Simulation summary

crystal	symmetry	system	functional	result
Cl8 Ga2 In1 U1	P2/m	-	hybrid DFT (HSE06)	calculated E_g^dir 1.65 eV
Ag1 Ca1 S3 Y1	Cmcm	-	DFT (r2SCAN)	average Bader charge of Ag 0.18 e; average Bader charge of Ca 1.57 e; average Bader charge of Y 2.01 e; average Bader charge of S -1.25 e
K1 O2 Sc1	R-3m	Sc-on-K antisite defect (Sc(K))	r²SCAN with HSE06 band edges	(+/2+) level relative to the valence band maximum 4.22 eV; (+/2+) level's depth below the conduction band minimum 1.14 eV; (0/+) level relative to the valence band maximum 4.55 eV; (0/+) level's depth below the conduction band minimum 0.82 eV; (−/0) level relative to the valence band maximum 4.95 eV; (−/0) level's depth below the conduction band minimum 0.41 eV
O6 Si2 Ti1	C2	[001], [010] shear strain component = +1.8%	MACE-MPA-0 (machine-learned potential)	energy relative to the unstrained structure 0.423 meV/atom; tangential stress 0.492 GPa
As2 Cs6 Se7	P21	-	HSE06+D3	calculated bandgap 1.9 eV
pyroxene CaZnGe2O6	-	substitutional Eu on the Ca site (Eu(Ca)), defect formation energy minimized over growth conditions	r²SCAN with HSE06 band edges	formation energy (charge +1, Fermi level at VBM) -2.69 eV; formation energy (charge 0, Fermi level at VBM) 0.31 eV; formation energy (charge -1, Fermi level at VBM) 5.12 eV
Al3 La3 O12 Sc2	Ia-3d	-	r²SCAN+U, at the ground state's structure	estimated energy separation from the Ce³⁺ 5d state to the conduction band minimum 0.24 eV
Bi2 Ti1 Zr3	Immm	-	DFT (r2SCAN)	atomic volume 23 Å³ per atom